First-principles data

crystal; space group; functional; result
SrPdAg4; P-6m2; DFT-HSE06; unit cell volume (6 atoms) 128.3 Å³
Pt3Hf; Pmmn; DFT-r2SCAN; unit cell volume (Z = 2) 129.6 Å³
CdMgSSe; R3m; DFT-PBEsol; "unit cell volume (hexagonal axes) 304.4 Å³; number of formula units Z 3"
Tl2Bi3O4Br3; P4/mmm; r²SCAN+rVV10; "unit cell volume 265.3 Å³; number of atoms in the cell 12; volume per atom 22.11 Å³"
N2OI; R-3m; DFT (LDA); "unit cell volume (hexagonal axes) 359.6 Å³; number of atoms in the cell 24"
UHTeI; R3m; r²SCAN+rVV10; unit cell volume (hexagonal axes, 12 atoms) 312.5 Å³
Zn3HgS2Se2; Amm2; DFT-r2SCAN; "unit cell volume 362.2 Å³; number of formula units Z 2"
SnCsI2Br; Pmmm; DFT-PBEsol; unit cell volume (5 atoms) 210.2 Å³